Calculated properties

According to r2SCAN+rVV10 with HSE06 band edges, a Sb-on-Se substitution (SbSe) in gallium monoselenide (space group C2/m) (Wyckoff position 4i (0.34, 0, 0.32)) (remark: further charges may be stable) has a (0/−1) CTL above the VBM of 0.54 eV and a (0/−1) CTL below the CBM of 1.62 eV.

At the LDA level, the scandium indium aluminum nitride Sc3InAlN5 (space group R3m) shows a volume of 10.6 Å³/atom.